compound, space group, method, result, lab value
MgRhBi, F-43m, r2SCAN, G-modulus 31.2 GPa; Young's modulus E 84.1 GPa; Poisson coefficient 0.35; mass per unit volume 8.70 g/cm3; B 91.8 GPa; Ranganathan–Ostoja-Starzewski anisotropy index 0.00, -
PbPd9, "P4/mmm, no. 123", r2SCAN, G-modulus 44 GPa; Young's modulus E 121 GPa, -
ScZr3TaC5, R3m, r2SCAN, G-modulus 169 GPa; Young's modulus E 406 GPa, -
Eu2W3O12, C2/c, r2SCAN, G-modulus 34.2 GPa; Young's modulus E 88.5 GPa; Poisson coefficient 0.29; mass per unit volume 7.32 g/cm3; B 70.8 GPa; Ranganathan–Ostoja-Starzewski anisotropy index 0.61, density 7.44 g/cm³
La6P2TeSe3, C2/m, r2SCAN+rVV10, G-modulus 39.5 GPa; Young's modulus E 100 GPa; Poisson coefficient 0.27; mass per unit volume 6.04 g/cm3; B 72.2 GPa; Ranganathan–Ostoja-Starzewski anisotropy index 1.8, -
RhCoTa, "P63/mmc, no. 194", r2SCAN, G-modulus 103 GPa; Young's modulus E 271 GPa; Poisson coefficient 0.32; mass per unit volume 13.8 g/cm3; B 250 GPa; Ranganathan–Ostoja-Starzewski anisotropy index 0.70, -
MoNb2Te4Se2, "R3m, no. 160", r2SCAN+rVV10, G-modulus 22.3 GPa; Young's modulus E 55.5 GPa; Poisson coefficient 0.25; mass per unit volume 6.99 g/cm3; B 32.2 GPa; Ranganathan–Ostoja-Starzewski anisotropy index 1.6, -
Sr6N3HBr2, "P-3m1, no. 164", r2SCAN, G-modulus 31 GPa; Young's modulus E 76 GPa, -
Zr9CoPd9Pb8Bi, P31m, r2SCAN, G-modulus 48 GPa; Young's modulus E 127 GPa, -
VMg2SbO6, "R3, no. 146", r2SCAN, G-modulus 88.4 GPa; Young's modulus E 229 GPa; Poisson coefficient 0.29; mass per unit volume 5.00 g/cm3; B 186 GPa; Ranganathan–Ostoja-Starzewski anisotropy index 0.15, -
Ga2PdSr2, "C2/m, no. 12", r2SCAN, G-modulus 13.0 GPa; Young's modulus E 35.4 GPa; Poisson coefficient 0.36; mass per unit volume 5.33 g/cm3; B 42.1 GPa; Ranganathan–Ostoja-Starzewski anisotropy index 3.1, -
TbIrP, I41md, r2SCAN, G-modulus 51 GPa; Young's modulus E 138 GPa, -